{"compound": "Ba7IrAu3", "space_group": "Cm", "method": "r2SCAN", "formation enthalpy [eV/atom]": -0.48}
{"compound": "TiCo3Al2", "space_group": "Cmmm, No. 65", "method": "r2SCAN", "formation enthalpy [eV/atom]": -0.54}
{"compound": "In3Al2P2Sb3", "space_group": "R3m, No. 160", "method": "HSE06", "formation enthalpy [eV/atom]": -0.24}
{"compound": "SnSi2O6", "space_group": "C2/c, No. 15", "method": "HSE06", "formation enthalpy [eV/atom]": -2.43}